Calculated properties

| compound | space group | method | result |
|---|---|---|---|
| Fr2Ba2(CO3)3 | I213 | r²SCAN | unit cell volume (Z = 4) 1144 Å³ |
| orthorhombic MgNiGeO$_{4}$ | Imma | r2SCAN+U+rVV10 | unit cell volume (28 atoms) 277.8 Å³ |
| cubic Pd$_{2}$P | Fm$\bar{3}$m | r²SCAN | unit cell volume (Z = 4) 184.2 Å³; volume per atom 15.35 Å³ |
| YTiAs | I4/mmm | r²SCAN | unit cell volume (12 atoms) 245.2 Å³; volume per atom 20.43 Å³ |
| orthorhombic HfZr$_{2}$N$_{3}$ | Immm | GGA-PBE | unit cell volume (12 atoms) 143.8 Å³; volume per atom 11.98 Å³ |
| 4H-Ag | P63/mmc | r²SCAN | unit cell volume (4 atoms) 69.24 Å³ |
| Ca2ZrIr3 | P63/mmc | r²SCAN | unit cell volume (Z = 2) 232.4 Å³ |
| cubic SrTiO3 | Pm-3m | GGA-PBE | unit cell volume (5 atoms) 61.09 Å³ |
| tetragonal CaPbSn$_{2}$O$_{6}$ | P4mm | GGA-PBEsol | unit cell volume 135.2 Å³; number of atoms in the cell 10 |
| RuSi2 | Fm-3m | GGA-PBE | unit cell volume 182.9 Å³; number of atoms in the cell 12 |
| Ta2NbP | Cmcm | r²SCAN | unit cell volume (Z = 4) 262.6 Å³; volume per atom 16.41 Å³ |
| monoclinic InGaPBi | Cc | LC-ωPBE | unit cell volume (16 atoms) 422.3 Å³ |
| monoclinic Rb$_{3}$Nb$_{2}$AsSe$_{11}$ | Cc | r2SCAN+D3 | unit cell volume (Z = 4) 1976 Å³ |
| tetragonal Y$_{4}$Ge$_{2}$Sb | I$\bar{4}$2d | r²SCAN | unit cell volume 723.8 Å³; number of atoms in the cell 28 |
| MgCu2-type SrAl$_{2}$ | - | GGA-PBEsol | unit cell volume 550.6 Å³; number of atoms in the cell 24 |
| rock-salt SrS | Fm-3m | PET-OMat-S (machine-learned potential) | unit cell volume 222.8 Å³; number of formula units Z 4; volume per atom 27.85 Å³ |
| orthorhombic NaOH | - | r2SCAN+rVV10 | unit cell volume 121.7 Å³; number of formula units Z 4 |
| cubic SrB$_{6}$ | Pm$\bar{3}$m | GGA-PBE | unit cell volume 73.92 Å³; number of atoms in the cell 7 |
| orthorhombic MgFeO$_{2}$ | Cmc2$_{1}$ | r2SCAN+U | unit cell volume (16 atoms) 159.0 Å³ |
| CuGa2Si2As5 | C2 | HSE | unit cell volume 430.8 Å³; number of atoms in the cell 20 |
| orthorhombic In$_{2}$AlAsSb$_{2}$ | Imm2 | SevenNet-0 (machine-learned potential) | unit cell volume 381.0 Å³; number of formula units Z 2; volume per atom 31.75 Å³ |
| hexagonal La$_{2}$Sn | P6$_{3}$/mmc | GGA-PBE | unit cell volume (6 atoms) 193.6 Å³ |
| tetragonal TeI$_{2}$ | P4$_{2}$/mnm | r2SCAN+D3(BJ) | unit cell volume 294.7 Å³; number of atoms in the cell 6 |
| monoclinic Ca$_{3}$La$_{2}$Te$_{2}$O$_{12}$ | P2$_{1}$/c | r²SCAN | unit cell volume (38 atoms) 530.5 Å³; volume per atom 13.96 Å³ |